DFT results

According to PET-OMAD-S (machine-learned potential), rock-salt TaC (Fm-3m) has a Voigt–Reuss–Hill shear modulus of 156.3 GPa, a VRH-averaged elastic modulus E of 400.9 GPa, a C11 of 663.2 GPa, a C12 of 129.3 GPa, a C44 of 107.5 GPa and a Voigt-Reuss-Hill Poisson ratio ν_VRH of 0.282. When it is measured, the shear modulus is 221 GPa, the Young's modulus is 560 GPa, the C11 is 550 GPa (B1, single crystal, neutron data), the C12 is 150 GPa (B1, single crystal, neutron data), the C44 is 190 GPa (B1, single crystal, neutron data) and the Poisson's ratio is 0.24 (face centered cubic).
According to PET-OMAD-S (machine-learned potential), rhombohedral SrTiN₂ (R3̄m, rhombohedral) has a Voigt–Reuss–Hill shear modulus of 109.7 GPa, a VRH-averaged elastic modulus E of 269.5 GPa, a C11 of 282.9 GPa, a C12 of 100.9 GPa, a C13 of 88.90 GPa and a C33 of 371.2 GPa.
According to PET-OMat-S (machine-learned potential), V6GeAs (Pm-3) has a Voigt–Reuss–Hill shear modulus of 71.16 GPa, a VRH-averaged elastic modulus E of 186.4 GPa, a C11 of 259.3 GPa, a C12 of 115.0 GPa, a C44 of 70.51 GPa and a Voigt-Reuss-Hill Poisson ratio ν_VRH of 0.310.
According to PET-OMAD-S (machine-learned potential), orthorhombic SiGe (Pmma, orthorhombic) has a Voigt–Reuss–Hill shear modulus of 45.09 GPa, a VRH-averaged elastic modulus E of 113.0 GPa, an E − EZB of -0.47 meV/atom, a Voigt-Reuss-Hill Poisson ratio ν_VRH of 0.253, an empirically predicted hardness HV of 6.809 GPa and a longitudinal sound velocity vl (polycrystalline) of 5.888 km/s.
According to PET-OMat-S (machine-learned potential), orthorhombic Nb₄Mo₂Si₃Ge (Imma, orthorhombic) has a Voigt–Reuss–Hill shear modulus of 104.9 GPa, a VRH-averaged elastic modulus E of 266.8 GPa, a Γ-point frequency of the computational cell's topmost phonon branch of 446.8 cm^-1, a relative energy vs. Amm2 ordering of 2.773 meV/atom, a Voigt-Reuss-Hill Poisson ratio ν_VRH of 0.272 and a longitudinal sound velocity vl (polycrystalline) of 6.645 km/s.
According to r2SCAN+D3(BJ), monoclinic SnHfBr₆ (C2/m, monoclinic) has a Voigt–Reuss–Hill shear modulus of 10.00 GPa, a VRH-averaged elastic modulus E of 25.41 GPa and a Voigt-Reuss-Hill Poisson ratio ν_VRH of 0.271.
At the PET-MAD-S 1.6 (machine-learned potential) level, BaMg2ZnGa (I4mm) shows a Voigt–Reuss–Hill shear modulus of 14.34 GPa, a VRH-averaged elastic modulus E of 37.58 GPa, a C11 of 50.07 GPa, a C12 of 19.91 GPa, a C13 of 30.04 GPa and a C33 of 37.84 GPa.
According to PBEsol, MgYNO (Pmc21) has a Voigt–Reuss–Hill shear modulus of 42.26 GPa, a VRH-averaged elastic modulus E of 113.3 GPa, a Voigt-Reuss-Hill Poisson ratio ν_VRH of 0.340, a longitudinal sound velocity vl (polycrystalline) of 6.448 km/s and a vt (polycrystal) of 3.175 km/s.
At the PET-OMat-S (machine-learned potential) level, tetragonal Rh₄Pt (I4/m, tetragonal) shows a Voigt–Reuss–Hill shear modulus of 132.8 GPa, a VRH-averaged elastic modulus E of 337.6 GPa, a C11 of 403.3 GPa, a C12 of 157.2 GPa, a C13 of 176.2 GPa and a C33 of 383.3 GPa.
According to PET-OMat-S (machine-learned potential), monoclinic CrCoFe₆Pt₂Ni₆ (Cm, monoclinic) has a Voigt–Reuss–Hill shear modulus of 79.64 GPa, a VRH-averaged elastic modulus E of 206.5 GPa, a Voigt-Reuss-Hill Poisson ratio ν_VRH of 0.297, a longitudinal sound velocity vl (polycrystalline) of 5.169 km/s, a vt (polycrystal) of 2.779 km/s and a Debye temperature from elastic constants of 403.9 K.
At the PET-OMat-S (machine-learned potential) level, tetragonal HgCdZn₆Se₈ (P4̄2m, tetragonal) shows a Voigt–Reuss–Hill shear modulus of 23.63 GPa, a VRH-averaged elastic modulus E of 61.54 GPa, a C11 of 71.44 GPa, a C12 of 41.95 GPa, a C13 of 41.88 GPa and a C33 of 71.65 GPa.
According to PET-OMat-S (machine-learned potential), trigonal Zr₃TaGe₂ (P3̄m1, trigonal) has a Voigt–Reuss–Hill shear modulus of 38.04 GPa, a VRH-averaged elastic modulus E of 103.7 GPa, a C11 of 182.3 GPa, a C12 of 118.9 GPa, a C13 of 77.65 GPa and a C33 of 222.5 GPa.